First-principles data

DFT (PBEsol) run on PdBeAs (space group F-43m, #216) finished: logarithmic average phonon frequency ω_log = 10.8 meV, intrinsic London penetration depth = 37 nm, coherence length ξ of the defect-free superconductor = 85 nm, superconducting gap variation over the Fermi surface = 31 %, electron–phonon coupling constant times mean square phonon energy = 317 meV²